{"compound": "Sr2Al3Ge", "space_group": "R-3m", "method": "r2SCAN", "mean Bader charge on strontium atoms [e]": 1.23, "mean Bader charge on aluminum atoms [e]": -0.30, "mean Bader charge on germanium atoms [e]": -1.57}
{"compound": "MgZrZn17", "space_group": "R3m", "method": "r2SCAN", "mean Bader charge on magnesium atoms [e]": 1.59, "mean Bader charge on zirconium atoms [e]": 1.42, "mean Bader charge on zinc atoms [e]": -0.18}
{"compound": "trigonal Li3PmBi2", "space_group": "P-3m1, trigonal", "method": "r2SCAN", "mean Bader charge on lithium atoms [e]": 0.86, "mean Bader charge on promethium atoms [e]": 1.57, "mean Bader charge on bismuth atoms [e]": -2.08}
{"compound": "monoclinic InSbS3", "space_group": "C2/m, monoclinic", "method": "r²SCAN+rVV10", "mean Bader charge on indium atoms [e]": 1.37, "mean Bader charge on antimony atoms [e]": 1.25, "mean Bader charge on sulfur atoms [e]": -0.87}
{"compound": "triclinic Rb2InTiI6", "space_group": "P-1, triclinic", "method": "r²SCAN+U+rVV10", "mean Bader charge on rubidium atoms [e]": 0.86, "mean Bader charge on indium atoms [e]": 0.67, "mean Bader charge on titanium atoms [e]": 1.64, "mean Bader charge on iodine atoms [e]": -0.67}
{"compound": "triclinic V5Mo2Al2", "space_group": "P-1, triclinic", "method": "r2SCAN", "mean Bader charge on vanadium atoms [e]": 0.37, "mean Bader charge on molybdenum atoms [e]": -0.83, "mean Bader charge on aluminum atoms [e]": -0.10}
{"compound": "monoclinic NbPdTe2", "space_group": "P21/c, monoclinic", "method": "r²SCAN+rVV10", "mean Bader charge on palladium atoms [e]": -0.51, "mean Bader charge on niobium atoms [e]": 1.21, "mean Bader charge on tellurium atoms [e]": -0.35}
{"compound": "monoclinic Ba5Pt2Au5", "space_group": "C2/m, monoclinic", "method": "r2SCAN", "mean Bader charge on barium atoms [e]": 1.31, "mean Bader charge on platinum atoms [e]": -1.02, "mean Bader charge on gold atoms [e]": -0.90}